{"formula": "NbNiAl", "sg": "F-43m", "xc": "GGA-PBE", "density [g/cm³]": 6.15, "energy above competing phases [meV/atom]": 77, "cohesive energy [eV/atom]": 5.43, "states at Fermi level [per eV per atom]": 0.02}